Q: What does r²SCAN give for LiSr2Fe2N3 (space group C2/c)?
A: The conventional cell volume (Z = 4) is 489.0 Å³ and the volume per atom is 15.28 Å³.

Task: estimate the r²SCAN result for hcp Co.
Answer: conventional cell volume (2 atoms) 21.24 Å³

Q: What does GGA-PBE give for gahnite (ZnAl2O4)?
A: The conventional cell volume is 546.8 Å³, the number of formula units Z is 8 and the volume per atom is 9.764 Å³.

Task: estimate the r²SCAN result for Hf8Zn2C3N3 (space group P-3m1).
Answer: conventional cell volume 223.7 Å³ and number of formula units Z 1

Q: What does DFT-LDA give for Ru3AgS3 (space group P63/m)?
A: The conventional cell volume (Z = 2) is 213.9 Å³.

Q: What does GGA-PBEsol give for HfIn2 (space group P4/mmm)?
A: The conventional cell volume (3 atoms) is 68.29 Å³ and the volume per atom is 22.76 Å³.

Task: estimate the r2SCANh result for MgAlPSe (space group Pmn21).
Answer: conventional cell volume 184.6 Å³, number of formula units Z 2 and volume per atom 23.07 Å³

Task: estimate the r²SCAN result for Ba5Zr2N6 (space group C2/c).
Answer: conventional cell volume (Z = 4) 1230 Å³

Task: estimate the r2SCAN+U+rVV10 result for RbCr2Cl6 (space group P-31m).
Answer: conventional cell volume 249.0 Å³ and number of atoms in the cell 9

Q: What does MACE-MPA-0 (machine-learned potential) give for BaAg2ZrTe4 (space group Cmm2)?
A: The conventional cell volume is 575.4 Å³ and the number of formula units Z is 2.

Task: estimate the r²SCAN result for CuAg7 (space group Fm-3m).
Answer: conventional cell volume (Z = 4) 532.7 Å³

Q: What does r²SCAN give for ThCr2Si2-type SrCo2Si2 (space group I4/mmm)?
A: The conventional cell volume (10 atoms) is 165.3 Å³.